tetragonal ZnCuGd2As2O2 (P-4m2, no. 115)
functional: DFT-r2SCAN
unit cell volume: 137.0 Å³
number of atoms in the cell: 8

monoclinic NbHfN2 (C2/m, no. 12)
functional: DFT-r2SCAN
volume of the conventional unit cell (Z = 4): 179.8 Å³

rhombohedral ZnCo4Nb3 (R-3m, no. 166)
functional: DFT-HSE06
cell volume (hexagonal axes): 339.7 Å³
number of formula units Z: 3
volume per atom: 14.15 Å³

Li2Ca6Mg3ZrS12 (C2/m)
functional: DFT-r2SCAN
volume of the conventional unit cell (48 atoms): 976.8 Å³

orthorhombic CdNiO4 (Imma, no. 74)
functional: DFT-PBEsol
unit-cell volume: 351.9 Å³
number of formula units Z: 4

cubic CaRuO3 (Pm-3m)
functional: DFT-r2SCAN
cell volume V (Z = 1): 58.90 Å³
volume per atom: 11.78 Å³

tetragonal Hf2InKO6 (P4/mmm, no. 123)
functional: PET-MAD-S 1.6 (machine-learned potential)
cell volume V (Z = 1): 135.5 Å³
volume per atom: 13.55 Å³

Cs2PdH4 (I4/mmm)
functional: DFT-r2SCAN
cell volume V (14 atoms): 347.2 Å³